* rhombohedral Sb (R-3m): PET-OMat-S (machine-learned potential) unit cell volume (hexagonal axes, 6 atoms) 192.2 Å³
* zincblende InP: r2SCAN+rVV10 unit cell volume (Z = 4) 203.9 Å³, volume per atom 25.49 Å³
* BiPO4 (I41/a): PET-OMAD-S (machine-learned potential) unit cell volume 281.0 Å³, number of formula units Z 4
* Cr₃Fe₄ (C2/m): MEAM (force field) unit cell volume (Z = 2) 165.4 Å³
* Co2Sn2Ge (Cmcm): r²SCAN unit cell volume 360.2 Å³, number of atoms in the cell 20
* Ca₄Ga₂Al (R3̄m): SevenNet-0 (machine-learned potential) unit cell volume (hexagonal axes) 605.7 Å³, number of atoms in the cell 21
* LuNi₂Si₂ (I4/mmm): r²SCAN unit cell volume (10 atoms) 142.5 Å³
* W2MoO9 (Cmmm): GGA-PBEsol unit cell volume (Z = 2) 360.5 Å³
* GeO₂ (Pa3̄): PET-OMat-S (machine-learned potential) unit cell volume 108.4 Å³, number of formula units Z 4, volume per atom 9.031 Å³
* SrRh₂B₂N (I4/mmm): MS2 unit cell volume (12 atoms) 149.6 Å³, volume per atom 12.47 Å³
* In₃GaTe₄ (P3m1): DFT-LDA unit cell volume 265.3 Å³, number of atoms in the cell 8
* HfMo₅ (Cmmm): r²SCAN unit cell volume (Z = 2) 196.0 Å³
* Zn₃Mn₄N₈ (P3m1): r²SCAN unit cell volume (15 atoms) 155.5 Å³
* InBiS₂ (P3m1): rev-vdW-DF2 unit cell volume 147.1 Å³, number of formula units Z 1
* In2CO (R3m): SevenNet-l3i5 (machine-learned potential) unit cell volume (hexagonal axes, Z = 3) 203.7 Å³
* HfZrO₄ (Cmmm): MS-B86bl unit cell volume 153.8 Å³, number of atoms in the cell 12
* TmHO (Pnma): r²SCAN unit cell volume 140.5 Å³, number of formula units Z 4
* Sm3S4 (I-43d): r²SCAN unit cell volume (28 atoms) 609.8 Å³
* HgPbO₃ (R3c): TM unit cell volume (hexagonal axes, Z = 6) 427.4 Å³
* CaTaO3 (I4/mcm): r²SCAN unit cell volume 248.2 Å³, number of atoms in the cell 20
* TlCoInCl₆ (C2): r2SCAN+U+rVV10 unit cell volume 500.6 Å³, number of atoms in the cell 18, volume per atom 27.81 Å³
* SrCa₂PbS₄ (Imma): r2SCAN+rVV10 unit cell volume 794.9 Å³, number of formula units Z 4
* LaCu2 (P6/mmm): PET-OMat-S (machine-learned potential) unit cell volume 62.12 Å³, number of atoms in the cell 3, volume per atom 20.71 Å³
* Ti₃RhAl₃Sn₂ (P6̄2m): DFT-LDA unit cell volume (Z = 1) 153.5 Å³